DFT results

Compound & Symmetry & System & Functional & Remark & Result \\
\hline
AgCu & P4/mmm & -2.25% uniaxial strain along [110] & WC & - & density of states within about 0.2 eV of the Fermi level 0.287 states/eV per atom; mean Fermi velocity 10.01 10⁵ m/s \\
CaAs$_2$S$_4$ & P1 & - & r²SCAN & signs depend on the cell's orientation & second-harmonic coefficient (d11) -153 pm/V; second-harmonic coefficient (d33) 46.4 pm/V; second-harmonic coefficient (d31) 26.4 pm/V; second-harmonic coefficient (d22) -18.2 pm/V; second-harmonic coefficient (d13) 17.6 pm/V; second-harmonic coefficient (d23) -6.71 pm/V \\